Computed values

| formula | space group | system | functional | thermoelectric power (TEP) at 900 K with doping of 1e+18 per cubic centimetre [μV K⁻¹] | thermoelectric power (TEP) at 900 K with doping of 1e+19 per cubic centimetre [μV K⁻¹] | thermoelectric power (TEP) at 900 K with doping of 1e+20 per cubic centimetre [μV K⁻¹] | thermoelectric power (TEP) at 900 K with doping of 1e+21 per cubic centimetre [μV K⁻¹] |
|---|---|---|---|---|---|---|---|
| cubic ordered Hg0.25Cd0.75Te | P-43m, #215 | holes | HSE06 + spin-orbit coupling | 554 | 407 | 219 | 86 |